r2SCAN meta-GGA predicts that FeNiZn2 (No. 123) has an ε_2 at 3 eV excluding the intraband (Drude) term of 11 and an ε_2 at 5 eV excluding the intraband (Drude) term of 9.2. r²SCAN+rVV10 predicts that amorphous Ge0.29Si0.13Te0.42Se0.16 (remark: a learned potential made the glass; its conductivities tend to be high) has a Cahill-Pohl minimum thermal conductivity at room temperature of 0.28 W/m·K, a Cahill-Pohl lower limit to the thermal conductivity at high T of 0.29 W/m·K, a longitudinal speed of sound of 2.44 km s⁻¹ and a shear wave velocity of 1.36 km s⁻¹. r²SCAN+SOC gives Zr2VZn (No. 123) a magnetic anisotropy constant K of 0.41 MJ/m³ and a magnetocrystalline anisotropy (MCA) of 0.19 meV per magnetic atom. r²SCAN+U gives Mg3Fe4V6O24 (No. 2) a B/G of 2.10, a speed of longitudinal sound waves of 6.70 km s⁻¹, a transverse acoustic velocity of 3.61 km s⁻¹, an average speed of sound of 4.03 km s⁻¹, a Debye temp. of 518 K and a theoretical minimum κ_L of 1.4 W/m·K. r²SCAN+rVV10 gives a 2D sheet of Mg2Al2S2Se3 (No. 164) (1 monolayer) (remark: doubtful: it includes the strain energy of another functional's geometry) a formation energy per atom of -1.3 eV/atom. r2SCAN meta-GGA predicts that Sc12ZnAl3 (No. 123) has a T_ord (mean field) of 354 K and a spin-wave bandwidth of 687 meV. r2SCAN meta-GGA predicts that S on N's site next to Ti on Al's site in wurtzite AlN (P63mc) has a relative energy of the most stable configuration found at 3.08 Å separation (q = +2, closest pair set to zero) of -0.02 eV, a relative energy of the most stable configuration found at 3.64 Å separation (q = +2, closest pair set to zero) of -0.06 eV and a relative energy of the most stable configuration found at 4.37 Å separation (q = +2, closest pair set to zero) of -0.06 eV. r2SCAN meta-GGA gives Ni3Au2Al2 (No. 166) (remark: metallic, and in good metals electrons carry most of the heat) a B/G of 3.66, a speed of longitudinal sound waves of 4.45 km s⁻¹, a transverse acoustic velocity of 1.99 km s⁻¹, an average speed of sound of 2.25 km s⁻¹, a Debye temp. of 279 K and a theoretical minimum κ_L of 0.82 W/m·K. r2SCAN meta-GGA predicts that Cr4ZnGeN2 (P-6m2) has a worst-axis ρ_0λ of 156 ×10⁻¹⁶ Ω m². HSE06 hybrid DFT predicts that Ba3Rh2O7 (No. 139) has a size of the largest magnetic moment inside any rhodium atomic sphere of 0.48 μB and a size of the largest magnetic moment inside any oxygen atomic sphere of 0.16 μB. r2SCAN meta-GGA predicts that amorphous aluminum hafnium oxynitride (Hf/(Al+Hf) = 0.44, N/(N+O) = 0.26) (remark: a learned potential made the glass) has an ε_s of 14.701. r2SCAN meta-GGA predicts that Rb5Tc2O6 (C2/c) has an electric field gradient V_zz at Tc of -5.37 ×10²¹ V/m², an EFG asymmetry (Tc) of 0.53, an absolute value of eQV_zz/h at the technetium nucleus of 16.7 MHz and a highest NQR transition frequency for Tc of 2.73 MHz.